Simulation summary

| Formula | Space group | Theory | Result |
|---|---|---|---|
| KRu4O8 | I4/m | DFT-r2SCAN | cell volume (Z = 2) 307.3 Å³; volume per atom 11.82 Å³ |
| cubic SrF2 | Fm-3m | DFT-PBEsol | conventional cell volume 191.5 Å³; number of atoms in the cell 12; volume per atom 15.96 Å³ |